Compound & Symmetry & Method & Result \\
\hline
TlAsO2 & Pca21 & r2SCAN+rVV10 & volume of the unit cell 292.0 Å³; number of atoms in the cell 16 \\
Ni$_{2}$CoTe$_{4}$ & Imma, #74 & r2SCAN meta-GGA & cell volume V (28 atoms) 595.8 Å³ \\
Y2AsPSe8 & I-4m2 & LAK & cell volume V 707.0 Å³; number of atoms in the cell 24 \\
TlAlPAs & Pmm2, #25 & PBEsol+D3 & unit cell volume (Z = 1) 96.98 Å³; volume per atom 24.24 Å³ \\
BaLaCu$_{4}$ & P6/mmm, #191 & HSE06 hybrid DFT & volume of the unit cell (Z = 1) 140.6 Å³ \\
Sc$_{3}$Ge$_{2}$S & Immm, #71 & r2SCAN meta-GGA & volume of the unit cell (Z = 2) 238.9 Å³ \\
Cs$_{2}$Na$_{2}$HfO$_{4}$ & Ibam, #72 & r2SCAN+rVV10 & unit-cell volume (Z = 4) 712.1 Å³ \\
Cu$_{2}$In$_{2}$SeS$_{3}$ & C2, #5 & DFT (PBEsol) & conventional cell volume (16 atoms) 344.5 Å³ \\
Na$_{2}$WO$_{4}$ & Fd-3m, #227 & DFT (PBE) & unit-cell volume (56 atoms) 789.0 Å³; volume per atom 14.09 Å³ \\
Cd$_{3}$SnSe$_{3}$Te & Amm2, #38 & r2SCAN meta-GGA & conventional cell volume 404.1 Å³; number of formula units Z 2 \\
TaCoCu4 & F-43m & DFT (PBEsol) & unit cell volume (Z = 4) 289.2 Å³ \\
Al$_{7}$O$_{2}$ & P-3m1, #164 & r2SCAN+rVV10 & cell volume 120.6 Å³; number of atoms in the cell 9 \\
MoRh$_{3}$Al$_{2}$ & P4/mmm, #123 & DFT (PBEsol) & conventional cell volume (Z = 1) 80.96 Å³ \\
Al3Si & Pm-3m & DFT (PBEsol) & volume of the unit cell (Z = 1) 62.32 Å³ \\
Fr2TlBr3 & C2/m & r2SCAN+rVV10 & volume of the conventional unit cell (Z = 4) 1072 Å³ \\
Cd$_{5}$Se$_{4}$Te & I4/m, #87 & SevenNet-l3i5 (machine-learned potential) & unit-cell volume 495.6 Å³; number of formula units Z 2 \\